DFT results

AM05 run on chalcopyrite MgSiP2 (space group I-42d) finished: cell volume V = 335.7 Å³, number of formula units Z = 4
r2SCAN run on monoclinic indium tantalate finished: cell volume V = 145.1 Å³, number of formula units Z = 2
r2SCAN+D3(BJ) run on Se1 Te1 Zr1 (space group P3̄m1) finished: cell volume V (12 atoms) = 337.7 Å³
PBEsol run on indium gallium aluminum antimonide (InGa₂AlSb₄) (space group Amm2) finished: cell volume V = 482.6 Å³, number of formula units Z = 2
r2SCAN+rVV10 run on TaIrRhNi (space group Pmmm) finished: cell volume V (Z = 1) = 55.37 Å³, volume per atom = 13.84 Å³
PBE run on indium (In) (space group Pm3̄m) (remark: doubtful) finished: cell volume V = 28.91 Å³, number of atoms in the cell = 1
PBE run on diamond-cubic Ge (space group Fd-3m) finished: cell volume V (8 atoms) = 196.8 Å³
r2SCAN+rVV10 run on Ce3IrI3 (space group I4132) finished: cell volume V = 1913 Å³, number of atoms in the cell = 56, volume per atom = 34.16 Å³
PBE run on hexagonal ErPdAl finished: cell volume V = 177.2 Å³, number of atoms in the cell = 9, volume per atom = 19.69 Å³
r2SCAN run on zirconium monoarsenide (ZrAs) (space group Fm3̄m) finished: cell volume V = 162.7 Å³, number of formula units Z = 4
MACE-MPA-0 (machine-learned potential) run on Zr2CoAu3 (space group P4mm) finished: cell volume V = 108.3 Å³, number of atoms in the cell = 6, volume per atom = 18.05 Å³
PBE+D3(BJ) run on V2PAsS6 (space group Cm) finished: cell volume V (20 atoms) = 385.8 Å³
r2SCAN run on intermetallic MgSn₂ (space group R3̄m) finished: cell volume V (hexagonal axes, Z = 3) = 248.8 Å³
r2SCAN run on Sc3RuGa3 (space group C2/m) finished: cell volume V (28 atoms) = 523.3 Å³
PBEsol run on FePt (space group R-3m) finished: cell volume V (hexagonal axes, Z = 3) = 80.98 Å³, volume per atom = 13.50 Å³
PBEsol run on As1 Pd1 Se1 (space group P2₁3) finished: cell volume V = 224.8 Å³, number of atoms in the cell = 12
r2SCAN run on calcium lanthanum antimonide (CaLa₂Sb₂) (space group I4/mmm) finished: cell volume V (Z = 4) = 673.6 Å³
PBEsol run on C3 N1 Sc5 (space group P6₃mc) finished: cell volume V (18 atoms) = 274.4 Å³
r2SCAN run on Co1 Cu4 S7 Si2 (space group C2) (remark: not the ground state) finished: cell volume V = 489.4 Å³, number of formula units Z = 2, volume per atom = 17.48 Å³
r2SCAN+rVV10 run on molybdenum diselenide (MoSe₂) (space group P31m) finished: cell volume V = 189.8 Å³, number of formula units Z = 3
WC run on Cd1 Mg2 S1 Se2 (space group Imm2) finished: cell volume V (12 atoms) = 309.5 Å³
r2SCAN run on diantimony tetroxide (SbO₂) (space group Fm3̄m) finished: cell volume V = 143.3 Å³, number of atoms in the cell = 12, volume per atom = 11.95 Å³
r2SCAN run on Sr2ZnMoO6 (space group P21/c) finished: cell volume V (Z = 2) = 248.4 Å³
r2SCAN+D3(BJ) run on As1 Ga5 P4 (space group Imm2) finished: cell volume V = 408.8 Å³, number of formula units Z = 2